First-principles data

## BiFe2LaO6 in R32
PBEsol results
remark: another spin order may be lower
net magnetic moment: 6.04 μB per formula unit

## Cd2ILa3 in P4/mmm
PBE results
net magnetic moment: 0.09 μB per formula unit

## Li3NbO8V3 in C2/m
PBEsol results
remark: another spin order may be lower
net magnetic moment: 1.80 μB per formula unit

## Ni6Pt5 in P1
r2SCAN results
net magnetic moment: 6.97 μB per formula unit

## Bi7GdGe7MnTe20 in Cm
r²SCAN+rVV10 results
remark: the magnetic order is undecided
net magnetic moment: 12.00 μB per formula unit

## Br4Cl2Cs2Ir in I4/mmm
MS-PBEl results
net magnetic moment: 1.00 μB per formula unit

## HfO6Pb2Ru in I4/m
TM results
remark: another spin order may be lower
net magnetic moment: 2.0 μB per formula unit

## MnSO4·H2O in C2/c
r²SCAN+U results
net magnetic moment: 0.00 μB per formula unit

## BaMnO6SiW in F-43m
PBE results
remark: another spin order may be lower
net magnetic moment: 4.00 μB per formula unit

## manganese(III) sulfate in P-1
r2SCAN results
net magnetic moment: 0.00 μB per formula unit

## In36IrSe17Te18 in P3m1
r²SCAN+rVV10 results
net magnetic moment: 0.00 μB per formula unit

## Ba2MnS6U in Fm-3m
r²SCAN+SOC results
remark: another spin order may be lower
net magnetic moment: 4.91 μB per formula unit

## Ho4NiRh3 in Pmmm
r2SCAN results
remark: 4f moments left out
net magnetic moment: 0.00 μB per formula unit

## chalcopyrite silver indium telluride
r²SCAN+rVV10 results
net magnetic moment: 0.00 μB per formula unit

## CaGa2Pt in Cmcm
r2SCAN results
net magnetic moment: 0.00 μB per formula unit

## Ge4U5 in P63/mcm
r2SCAN results
net magnetic moment: 14.90 μB per formula unit

## CaO5Sr4 in I4/m
r2SCAN results
net magnetic moment: 0.00 μB per formula unit

## lithium arsenide in P6/mmm
PBE results
net magnetic moment: 0.00 μB per formula unit

## Cs2F6NaTi in C2/m
r²SCAN+U results
net magnetic moment: 1.0 μB per formula unit

## Co3IrS4Sb4 in R3
r2SCAN results
net magnetic moment: 0.00 μB per formula unit

## Ba2O6SrTe in C2/m
r2SCAN results
net magnetic moment: 0.00 μB per formula unit

## Sr2GeO3 in P63
r2SCAN results
net magnetic moment: 0.00 μB per formula unit

## Ba3TlBr in P21/m
r²SCAN+rVV10 results
net magnetic moment: 0.44 μB per formula unit

## Li3PbPd4 in I4/mmm
r2SCAN results
net magnetic moment: 0.00 μB per formula unit

## K2NbO6V in Cm
r2SCAN results
net magnetic moment: 0.00 μB per formula unit

## Co6PdGe4 in P3m1
PBEsol+SOC results
remark: another spin order may be lower
net magnetic moment: 3.17 μB per formula unit

## S4Sn3 in P21/c
r²SCAN+rVV10 results
net magnetic moment: 0.00 μB per formula unit

## BaBi2K4 in R-3m
r2SCAN results
net magnetic moment: 0.00 μB per formula unit

## F6NbSn in P-1
HSE06+D3 results
remark: the magnetic order is undecided
net magnetic moment: 1.00 μB per formula unit

## SnTa2V3 in P63/mmc
r2SCAN results
net magnetic moment: 0.00 μB per formula unit

## GeS5Sr2Zn in Pbca
r2SCAN results
net magnetic moment: 0.00 μB per formula unit

## DyMgSn in I4/mmm
r2SCAN results
remark: 4f moments left out
net magnetic moment: 0.00 μB per formula unit